DFT results

Ca2RhTiO6 in P21/c
functional: r²SCAN
atomic volume: 11.2 Å³ per atom